DFT results

## Sr2TeS (space group R-3m)
r2SCAN + spin-orbit coupling results
undoped conductivity σ divided by scattering time τ at 900 K: 9.8e-05 ×10¹⁸ per Ω m s

## ordered Hf0.5Zr0.5O2 (space group Pc), fluorine-yttrium pair (F_O–Y_Hf), modeled as an ordered alloy
HSE06 results
metastable acceptor level (-/0) above E_v: 5.38 eV
metastable acceptor level (-/0) below E_c: 0.21 eV
metastable double acceptor level (2-/-) above E_v: 5.32 eV
metastable double acceptor level (2-/-) below E_c: 0.26 eV

## Mo4O15Sm2 (space group P-1)
r2SCAN shifted to the HSE06 gap results
remark: 4f levels left out
direct optical absorption onset E_onset at 1 μm⁻¹: 3.89 eV
computed absorption edge offset above E_g: 0.04 eV
direct optical absorption onset E_onset at 10 μm⁻¹: 4.83 eV
direct absorption coefficient at 589 nm: 0.00 per μm
photovoltaic efficiency limit of a 0.5 μm film from direct optical transitions: 0.1 %

## LaIrGe2 (space group Cmcm)
r2SCAN+SOC results
computed VBM–CBM gap: 0.00 eV

## CaCuNiTe3 (space group P3m1)
r²SCAN results
remark: the magnetic order is undecided
largest atomic magnetic moment: 1.15 Bohr magnetons
saturation magnetic polarisation J_s: 0.00 T
magnitude of the spin polarisation P at the Fermi energy: 0.00 %
energy change from FM to the most stable non-FM ordering: -3 meV per magnetic atom

## AlGaTe3 (space group Cc)
HSE06 + spin-orbit coupling results
undoped Seebeck coefficient along the best-conducting direction at 600 K: -198 uV/K
undoped Seebeck coefficient along the best-conducting direction at 900 K: -256 uV/K
Seebeck coefficient S of the undoped material at 600 K along the axis of second-highest conductivity: -682 uV/K
Seebeck coefficient S of the undoped material at 900 K along the axis of second-highest conductivity: -410 uV/K
thermopower S at 600 K (undoped, direction of third-highest electrical conductivity): -364 uV/K
thermopower S at 900 K (undoped, direction of third-highest electrical conductivity): -281 uV/K

## silver tetrachloroaurate (space group C2/c), gold-on-silver antisite defect (Au_Ag)
r2SCAN+rVV10 with HSE06 band edges results
E_ZPL (electron capture, initial charge +1): 1.28 eV
relaxation energy for electron capture in charge state +1: 0.52 eV
average phonon energy for electron capture in charge state +1: 14 meV
classical CC-diagram barrier to nonradiative electron trapping by a defect of charge +1: 0.28 eV
photoluminescence peak energy for radiative recombination of a conduction-band electron with the defect in charge state +1: 0.76 eV
photoluminescence linewidth at 300 K for recombination of a conduction-band electron with the defect in charge state +1: 0.39 eV

## Au4HfZn2 (space group R-3m)
r²SCAN results
electric field gradient asymmetry η at the hafnium nucleus: 0.00
principal component of the electric field gradient at the zinc site: 4.46 ×10²¹ V/m²
electric field gradient asymmetry η at the zinc nucleus: 0.00

## C17H16O3 (space group P2_1)
r2SCAN+rVV10 results
electron occupation of the 2p subshell per carbon atom: 2.8
occupied C 2p band center relative to the valence band maximum: -4.80 eV
electron occupation of the 1s subshell per hydrogen atom: 0.7
occupied H 1s band center relative to the valence band maximum: -5.48 eV
electron occupation of the 2p subshell per oxygen atom: 4.3
occupied O 2p band center relative to the valence band maximum: -3.81 eV

## ScCoPtGa (space group F-43m)
r²SCAN results
spectral reflectance R(λ) at 450 nm: 44 %
spectral reflectance R(λ) at 550 nm: 47 %
spectral reflectance R(λ) at 633 nm: 48 %
spectral reflectance R(λ) at 650 nm: 50 %

## K3TlPa2Te6 (space group C2/m)
r2SCAN+rVV10 shifted to the HSE06 gap results
refractive index n (λ → ∞): 2.49
high-frequency relative permittivity: 6.22
index of refraction n for 589 nm light: 2.76
birefringence in the long-wavelength limit: 0.279
birefringence Δn at 589 nm: 0.447
direct optical absorption onset E_onset at 1 μm⁻¹: 1.83 eV

## Cr3O8Zn2 (space group P6_3mc), at a temperature of 600 K
r2SCAN+U results
frequency ω at which the normalized cumulative κ_L reaches 50%: 75 1/cm
frequency ω at which the normalized cumulative κ_L reaches 90%: 228 1/cm

## HfPtS2 (space group R-3m)
PET-OMat-S (machine-learned potential) results
softest optical mode frequency at q = 0 (negative if unstable): 46.33 1/cm

## Ag5F12Mn2 (space group C2/m)
r2SCAN+U results
N_V (300 K): 1.2e+20 cm^-3
separation of the two highest valence bands in the VBM spin channel: 0.31 eV
energy separation between the spin-up and spin-down valence-band maxima: 0.28 eV

## KZn(HPO4)(H2PO4)·H2O (space group P-1), (001)-oriented surface
band alignment in G0W0 (on r2SCAN's bands) results
remark: about 2.2 eV less on a face of like energy
IP (G0W0, most stable surface): 9.80 eV
electron affinity χ of the lowest-energy surface from G_0W_0: 1.54 eV

## monoclinic ZrO2 (space group P21/c), Mg on Zr's site next to Ta on Zr's site
HSE06 results
remark: the host may rearrange around Mg_Zr–Ta_Zr(+2); shallow levels aren't counted
maximum stable defect charge q: 2 e